Computed values

We ran r2SCAN on hexagonal YGaAlN3 (space group P63mc, no. 186) and found that its cell volume V (Z = 2) is 158.2 Å³.
We ran r2SCAN on orthorhombic W2MoGe2Si4 (space group Fmm2, no. 42) and found that its cell volume V (Z = 4) is 502.9 Å³.
When zinc blende SiGe (space group F-43m, no. 216) is calculated with SevenNet-l3i5 (machine-learned potential), the cell volume V is 174.9 Å³ and the number of atoms in the cell is 8.
When cubic Cs3YF6 (space group Fm-3m, no. 225) is calculated with PBEsol, the cell volume V is 960.7 Å³ and the number of atoms in the cell is 40.